First-principles data

Zn₂Rh₂La (I4/mmm, tetragonal) was studied in DFT-r2SCAN, where its NN Zn–Zn separation equals 2.45 Å, its nearest-neighbour Rh–Zn distance equals 2.48 Å and its nearest-neighbour La–Rh distance equals 3.21 Å.
Within DFT-r2SCAN, Rh₆YbP₄ (P-6, hexagonal) is found to have a nearest-neighbour Rh–P distance of 2.29 Å and a nearest-neighbour Yb–P distance of 2.90 Å.
Within DFT-r2SCAN, Au₅Si₂Bi₂ (P-1, triclinic) is found to have a nearest-neighbour Au–Si distance of 2.40 Å and a nearest-neighbour Au–Bi distance of 3.06 Å.
C₂₄H₂₀FeN₁₀O₂ (P-1, triclinic) was studied in r²SCAN+rVV10, where its nearest-neighbour O–H distance equals 0.99 Å, its nearest-neighbour C–H distance equals 1.08 Å, its nearest-neighbour C–N distance equals 1.17 Å, its NN C–C separation equals 1.38 Å and its nearest-neighbour Fe–O distance equals 2.06 Å.
Within r²SCAN+rVV10, Ir₃La₈PTe₄ (R-3m, rhombohedral) is found to have a nearest-neighbour La–Ir distance of 2.92 Å, a nearest-neighbour La–P distance of 2.99 Å and a nearest-neighbour La–Te distance of 3.27 Å.
SrPtAuIn (R3m) was studied in DFT-r2SCAN, where its nearest-neighbour Pt–In distance equals 2.71 Å, its nearest-neighbour Au–In distance equals 2.83 Å and its nearest-neighbour Sr–Pt distance equals 3.12 Å.
IrLaCaSr₂ (P4/mmm, tetragonal) was studied in DFT-r2SCAN, where its nearest-neighbour La–Ir distance equals 2.75 Å, its nearest-neighbour Sr–Ir distance equals 3.03 Å and its nearest-neighbour Sr–Ca distance equals 4.10 Å.
CuCaBaSb₂ (Cmc2₁, orthorhombic) was studied in r²SCAN+rVV10, where its nearest-neighbour Cu–Sb distance equals 2.67 Å, its nearest-neighbour Ca–Cu distance equals 3.08 Å and its nearest-neighbour Ba–Sb distance equals 3.46 Å.
Within DFT-r2SCAN, AlMn (Pmma, orthorhombic) is found to have a nearest-neighbour Mn–Al distance of 2.65 Å.
Within r²SCAN+rVV10, C₁₂H₈Br₂FeN₄ (Pnnm, orthorhombic) is found to have a nearest-neighbour C–H distance of 1.08 Å, a nearest-neighbour C–N distance of 1.16 Å, a NN C–C separation of 1.38 Å, a nearest-neighbour Fe–N distance of 2.14 Å and a nearest-neighbour Fe–Br distance of 2.62 Å.
Al₂Mg₆Ba (P4/mmm, tetragonal) was studied in DFT-r2SCAN, where its NN Al–Al separation equals 2.69 Å, its nearest-neighbour Mg–Al distance equals 2.86 Å, its NN Mg–Mg separation equals 3.13 Å and its nearest-neighbour Ba–Al distance equals 3.66 Å.
Within DFT-r2SCAN, K2ThF7 (C2/c) is found to have a NN F–F separation of 1.97 Å, a nearest-neighbour Th–F distance of 2.24 Å and a nearest-neighbour K–F distance of 2.65 Å.